DFT results

1. Rb3ScSb2Te6 in C2/m: r2SCAN+rVV10 principal EFG component V_zz at the Sc site 0.61 ×10²¹ V/m², electric field gradient asymmetry η at the scandium nucleus 0.22, size of the Sc NMR quadrupolar coupling C_Q 3.23 MHz, frequency of the uppermost Sc NQR line 0.689 MHz, principal EFG component V_zz at the Sb site -0.75 ×10²¹ V/m², electric field gradient asymmetry η at the antimony nucleus 0.09
2. K10SrSi12 in I-43m: r2SCAN meta-GGA principal EFG component V_zz at the Sr site 0.00 ×10²¹ V/m², principal EFG component V_zz at the Si site -3.43 ×10²¹ V/m², electric field gradient asymmetry η at the silicon nucleus 0.54